Co3O2F4 [P21/c], start: r²SCAN; spin-polarised G₀W₀@r²SCAN (with PBEsol+U's spin-orbit coupling added); conduction band edge spin splitting (r2SCAN+G0W0 with SOC) 0.00 eV; position of the lowest empty d state relative to the CBM from r²SCAN-based G₀W₀ with spin-orbit coupling 0.00 eV